Simulation summary

Ba2PdO3 (space group Immm) / GGA-PBEsol / unit cell volume (Z = 2): 206.8 Å³
YPt2B2C (space group I4/mmm) / r2SCAN meta-GGA / cell volume V (12 atoms): 154.2 Å³
Sr2IrN2 (space group I4/mmm) / r2SCAN meta-GGA / cell volume V (Z = 2): 190.9 Å³
LaLuO3 (space group R-3c) / GGA-PBEsol / volume of the unit cell (hexagonal axes, 30 atoms): 427.6 Å³ / volume per atom: 14.25 Å³
Ca2P (space group R-3m) / PBE+D3(BJ) / conventional cell volume (hexagonal axes, 9 atoms): 294.9 Å³
Y3AlO6 (space group Cmc2_1) / GGA-PBEsol / cell volume: 513.5 Å³ / number of formula units Z: 4
Ga4AlInN2As4 (space group P1) / HSE06 hybrid DFT / unit-cell volume: 228.9 Å³ / number of formula units Z: 1 / volume per atom: 19.08 Å³
Mg2NiAu (space group Fm-3m) / vdW-DF2 / volume of the conventional unit cell (16 atoms): 270.5 Å³
Ag3BiI6 (space group C2/m) / r²SCAN+rVV10 / cell volume V: 676.0 Å³ / number of atoms in the cell: 20
La2MgGeO6 (space group R-3) / r2SCAN meta-GGA / unit-cell volume (hexagonal axes, Z = 3): 351.9 Å³
Sr4MoWCr2O12 (space group I4/mmm) / DFT-LDA (remark: not the ground state) / volume of the conventional unit cell: 460.4 Å³ / number of formula units Z: 2
beta′-AgZn (space group Pm-3m) / DFT-LDA / unit cell volume (2 atoms): 29.01 Å³
GaSiAsSe (space group P6_3mc) / r²SCAN+rVV10 / cell volume: 190.1 Å³ / number of atoms in the cell: 8
Ru2NiAg (space group R-3m) / GGA-PBEsol / unit-cell volume (hexagonal axes, Z = 3): 161.5 Å³
CuCoF6 (space group P-1) / r²SCAN+U / volume of the unit cell: 91.92 Å³ / number of formula units Z: 1 / volume per atom: 11.49 Å³
YSeCl (space group Pmmn) / MACE-MPA-0+D3(BJ) (machine-learned potential) / cell volume V: 170.7 Å³ / number of formula units Z: 2 / volume per atom: 28.46 Å³